DFT results

| Compound | Symmetry | Case | Functional | (+1/0) charge transition level above the VBM [eV] | (+1/0) charge transition level below the CBM [eV] |
|---|---|---|---|---|---|
| Cu$_2$HgSiTe$_3$Se | Cm | La on the Hg site | HSE06 hybrid DFT | 0.70 | 0.00 |